First-principles data

Formula & Symmetry & Theory & Maximum integrated spin magnetization within an atomic sphere [μ_B] \\
\hline
Fe2CoSi & P4mm & r²SCAN & 3.00 \\